According to DFT (r2SCAN), VCrB₄ in R3m, #160 has a cell volume (hexagonal axes, Z = 3) of 144.9 Å³ and a volume per atom of 8.050 Å³.
At the DFT (r2SCAN) level, ZnSc₂₆N₂₇ in Fm3̄m, #225 shows a cell volume of 2452 Å³, a number of formula units Z of 4 and a volume per atom of 11.35 Å³.